## non-crystalline HfO2, v_O defect, averaged over sites, E_F = E_VBM, relative to O2 molecules
HSE06 results
remark: this method failed its lab check; a learned potential made the glass
formation energy (charge +2): -2.81 eV
formation energy (charge +1): 1.65 eV
formation energy (charge 0): 5.84 eV
formation energy (charge -1): 10.80 eV
formation energy (charge -2): 15.64 eV

## non-crystalline Ta2O5, La_Ta defect, mean over sites, Fermi level at the valence band's top, against double hcp La and bcc Ta
r2SCAN results
remark: the same calculation in HSE06 failed its lab check; a learned potential made the glass
formation energy (charge 0): 2.66 eV
formation energy (charge -1): 4.14 eV
formation energy (charge -2): 4.85 eV